Computed values

Task: estimate the r2SCAN result for ZrCrAgS4 in Imma, #74.
Answer: Pugh's ratio B/G 3.01, P-wave velocity V_P 5.12 km/s, shear wave velocity 2.46 km/s, average speed of sound 2.76 km/s, Debye temperature θ_D 300 K and minimum lattice thermal conductivity κ_min 0.74 W/(m K)

Task: estimate the r2SCAN result for Ga4Mg2Ge in I4/mmm, #139 (remark: metallic, and in good metals electrons carry most of the heat).
Answer: Pugh's ratio B/G 3.08, P-wave velocity V_P 4.19 km/s, shear wave velocity 1.99 km/s, average speed of sound 2.24 km/s, Debye temperature θ_D 251 K and minimum lattice thermal conductivity κ_min 0.64 W/(m K)

Task: estimate the r2SCAN+rVV10 result for ZnAuBa2N in P2_1/m, #11 (remark: metallic, and in good metals electrons carry most of the heat).
Answer: Pugh's ratio B/G 2.56, P-wave velocity V_P 2.42 km/s, shear wave velocity 1.23 km/s, average speed of sound 1.37 km/s, Debye temperature θ_D 138 K and minimum lattice thermal conductivity κ_min 0.31 W/(m K)

Task: estimate the r2SCAN result for Ca2Pd4Zn5 in Fmmm (remark: metallic, and in good metals electrons carry most of the heat).
Answer: Pugh's ratio B/G 2.53, P-wave velocity V_P 4.38 km/s, shear wave velocity 2.22 km/s, average speed of sound 2.49 km/s, Debye temperature θ_D 282 K and minimum lattice thermal conductivity κ_min 0.71 W/(m K)

Task: estimate the r2SCAN result for Sc4MgHf in P4/mmm (remark: metallic, and in good metals electrons carry most of the heat).
Answer: Pugh's ratio B/G 1.68, P-wave velocity V_P 4.93 km/s, shear wave velocity 2.84 km/s, average speed of sound 3.15 km/s, Debye temperature θ_D 326 K and minimum lattice thermal conductivity κ_min 0.71 W/(m K)

Task: estimate the r2SCAN result for W2Mn3Fe in P63/mmc (remark: metallic, and in good metals electrons carry most of the heat).
Answer: Pugh's ratio B/G 1.37, P-wave velocity V_P 5.29 km/s, shear wave velocity 3.22 km/s, average speed of sound 3.55 km/s, Debye temperature θ_D 450 K and minimum lattice thermal conductivity κ_min 1.2 W/(m K)

Q: What does r2SCAN+rVV10 give for CrGeS3 in R-3, #148?
A: The Pugh's ratio B/G is 1.66, the P-wave velocity V_P is 4.52 km/s, the shear wave velocity is 2.61 km/s, the average speed of sound is 2.90 km/s, the Debye temperature θ_D is 321 K and the minimum lattice thermal conductivity κ_min is 0.75 W/(m K).

Q: What does r2SCAN+U give for double perovskite MnNiDy2O6?
A: The Pugh's ratio B/G is 2.11, the P-wave velocity V_P is 6.27 km/s, the shear wave velocity is 3.38 km/s, the average speed of sound is 3.77 km/s, the Debye temperature θ_D is 508 K and the minimum lattice thermal conductivity κ_min is 1.5 W/(m K).